Computed values

[r2SCAN] Ca2GaSi3 (space group Imm2): energy above hull = 18 meV/atom, cohesive energy = 3.97 eV/atom, states at Fermi level = 0.30 per eV per atom, unenhanced Sommerfeld coefficient = 4.20 mJ/(mol K²), density = 3.13 g/cm³
[r2SCAN] Al₃ZnPd₄La₂ (space group P-4m2, tetragonal): energy above hull = 13 meV/atom, cohesive energy = 4.49 eV/atom, states at Fermi level = 0.69 per eV per atom, unenhanced Sommerfeld coefficient = 16.2 mJ/(mol K²), density = 7.17 g/cm³
[r2SCAN] NbTa₂HfC₄ (space group P2/m, monoclinic): energy above hull = 11 meV/atom, cohesive energy = 8.19 eV/atom, states at Fermi level = 0.30 per eV per atom, unenhanced Sommerfeld coefficient = 5.60 mJ/(mol K²), density = 12.36 g/cm³, formation energy with spin-orbit coupling = -0.793 eV/atom
[r2SCAN+rVV10] La₁₀C₄I₁₅ (space group P-1, triclinic): energy above hull = 0.0 meV/atom, cohesive energy = 4.76 eV/atom, states at Fermi level = 0.19 per eV per atom, unenhanced Sommerfeld coefficient = 12.8 mJ/(mol K²), density = 5.38 g/cm³, formation energy with spin-orbit coupling = -1.473 eV/atom
[r2SCAN+rVV10] Pt₃MgBa₂Sb₄ (space group P-4m2, tetragonal): energy above hull = 32 meV/atom, cohesive energy = 4.48 eV/atom, states at Fermi level = 0.28 per eV per atom, unenhanced Sommerfeld coefficient = 6.7 mJ/(mol K²), density = 9.20 g/cm³, formation energy with spin-orbit coupling = -0.881 eV/atom
[r2SCAN] AgPd₃La₂As₄ (space group P-4m2, tetragonal): energy above hull = 34 meV/atom, cohesive energy = 4.37 eV/atom, states at Fermi level = 0.33 per eV per atom, unenhanced Sommerfeld coefficient = 7.8 mJ/(mol K²), density = 8.27 g/cm³
[r2SCAN] Y₈P₃OSe₄ (space group R-3m, rhombohedral): energy above hull = 101 meV/atom, cohesive energy = 5.60 eV/atom, states at Fermi level = 0.31 per eV per atom, unenhanced Sommerfeld coefficient = 11.5 mJ/(mol K²), density = 5.28 g/cm³
[r2SCAN] Ga₂Pd₃Sc₂ (space group C2/m, monoclinic): energy above hull = 77 meV/atom, cohesive energy = 4.53 eV/atom, states at Fermi level = 0.50 per eV per atom, unenhanced Sommerfeld coefficient = 8.26 mJ/(mol K²), density = 7.61 g/cm³
[r2SCAN] Al₂RhSc₆ (space group P-62m, hexagonal): energy above hull = 40 meV/atom, cohesive energy = 4.55 eV/atom, states at Fermi level = 0.76 per eV per atom, unenhanced Sommerfeld coefficient = 16.11 mJ/(mol K²), density = 3.67 g/cm³
[r2SCAN] AlGaSc₄O (space group Cmcm, orthorhombic): energy above hull = 87 meV/atom, cohesive energy = 4.86 eV/atom, states at Fermi level = 0.20 per eV per atom, unenhanced Sommerfeld coefficient = 3.36 mJ/(mol K²), density = 3.67 g/cm³
[r2SCAN] SnTl₃Ca₄ (space group P4/mmm, tetragonal): energy above hull = 22 meV/atom, cohesive energy = 2.79 eV/atom, states at Fermi level = 0.45 per eV per atom, unenhanced Sommerfeld coefficient = 8.40 mJ/(mol K²), density = 6.46 g/cm³, formation energy with spin-orbit coupling = -0.599 eV/atom
[r2SCAN+rVV10] GeP₃ (space group R-3m, rhombohedral): energy above hull = 16 meV/atom, cohesive energy = 3.67 eV/atom, states at Fermi level = 0.20 per eV per atom, unenhanced Sommerfeld coefficient = 1.88 mJ/(mol K²), density = 3.86 g/cm³
[r2SCAN] Sn₄MoMg (space group I4/mcm, tetragonal): energy above hull = 77 meV/atom, cohesive energy = 3.39 eV/atom, states at Fermi level = 0.74 per eV per atom, unenhanced Sommerfeld coefficient = 10.44 mJ/(mol K²), density = 7.20 g/cm³, formation energy with spin-orbit coupling = 0.012 eV/atom
[r2SCAN] PaCaBa₂O₆ (space group P2₁/c, monoclinic): energy above hull = 49 meV/atom, cohesive energy = 6.20 eV/atom, states at Fermi level = 0.45 per eV per atom, unenhanced Sommerfeld coefficient = 10.7 mJ/(mol K²), density = 6.35 g/cm³, formation energy with spin-orbit coupling = -3.272 eV/atom
[r2SCAN] pyrochlore ruthenate Ru₂Eu₂O₇: energy above hull = 0.0 meV/atom, cohesive energy = 5.51 eV/atom, states at Fermi level = 0.99 per eV per atom, unenhanced Sommerfeld coefficient = 25.7 mJ/(mol K²), density = 7.53 g/cm³
[r2SCAN] Ga₃IrTi₂ (space group P6₃/mmc, hexagonal): energy above hull = 19 meV/atom, cohesive energy = 4.82 eV/atom, states at Fermi level = 0.45 per eV per atom, unenhanced Sommerfeld coefficient = 6.42 mJ/(mol K²), density = 8.91 g/cm³, formation energy with spin-orbit coupling = -0.652 eV/atom